DFT results

TiAg2Al5 intermetallic (I4/mmm, No. 139)
functional: HSE12
density of states N(E) averaged over approximately EF ± 0.2 eV: 0.180 states/eV per atom

Pt7Cu (Fm-3m)
functional: LDA
density of states N(E) averaged over approximately EF ± 0.2 eV: 1.131 states/eV per atom